First-principles data

CaPbMgCl6 [P-31c] by r²SCAN shifted to the HSE06 gap+SOC → photon energy at which the direct absorption coefficient reaches 1 μm⁻¹ 4.24 eV, calculated absorption threshold measured from the band-gap energy 0.04 eV, photon energy at which the direct absorption coefficient reaches 10 μm⁻¹ 4.49 eV, direct-transition absorption coefficient α(589 nm) 0.00 per μm, ideal PCE at 0.5 μm absorber thickness (direct transitions only) 0.0 %
ScWN₃ [#11], 300 K by r²SCAN → median phonon mean free path for heat conduction 88 nm, thermal-conductivity-weighted median phonon group velocity 3.1 km s⁻¹, median lifetime of the phonons responsible for heat conduction 24 ps
Sr₂PtGe₂ [#12] by r²SCAN → compression modulus 56 GPa
Ga5As4Sb [R3m], at 3 GPa by PET-OMAD-S (machine-learned potential) → minimum optical phonon frequency ω_min at the Γ point (imaginary modes negative) 36.44 cm^-1
Ag₆Zn₂Al₃ [#166] by r²SCAN → principal component of the electric field gradient at the zinc site -2.40 ×10²¹ V/m², EFG asymmetry parameter η at the Zn site 0.00, size of the Zn NMR quadrupolar coupling CQ 7.07 MHz, highest Zn NQR frequency 2.12 MHz
NiZn7 [Fm-3m] by r²SCAN → principal component of the electric field gradient at the nickel site 0.00 ×10²¹ V/m²
InSiO₃ [#162], In monovacancy, at the allowed chemical potentials that minimize its formation energy by r²SCAN with HSE06 band edges → defect formation energy E^f for a mid-gap Fermi level 5.61 eV
Sc₃InS₆ [#141] by r²SCAN → mass density 3.19 g/cm^3, energy relative to competing phases 13 meV/atom, E_coh per atom 5.05 eV atom⁻¹
CoMnAsO₆ [#15] by r²SCAN+U → largest on-site spin moment (sphere-integrated) 3.03 μ_B, ΔE (lowest non-altermagnetic order minus lowest altermagnetic order) -20 meV per magnetic atom
SrS₃O₁₀ [#14] by HSE → calculated energy band gap 7.22 eV
PbTcO3 [Fd-3m] by r²SCAN → Fermi-level DOS projected onto Pb 6s orbitals (per eV per Pb atom) 0.037, Fermi-level DOS projected onto Pb 6p orbitals (per eV per Pb atom) 0.051, Fermi-level DOS projected onto Tc 4d orbitals (per eV per Tc atom) 0.48, Fermi-level DOS projected onto O 2p orbitals (per eV per O atom) 0.14
Mg₂Cu₂SnGe [#115] by r²SCAN → compression modulus 77 GPa